Simulation summary

r²SCAN run on BaMg8Al4 in I4/mmm, interstitial F finished: binding energy of one added F atom = 4.97 eV, volume that one added F atom takes up = 0.5 Å³, change of the cell's net moment with one F atom added = 0.00 μB
r²SCAN run on Ni3Co7 in Amm2, F at an interstitial site finished: binding energy of one added F atom = -0.66 eV, volume that one added F atom takes up = 13.9 Å³, change of the cell's net moment with one F atom added = 0.96 μB
r²SCAN run on Rh4YGe6 in I-42m, F at an interstitial site finished: binding energy of one added F atom = 2.25 eV, volume that one added F atom takes up = 7.7 Å³, change of the cell's net moment with one F atom added = 0.00 μB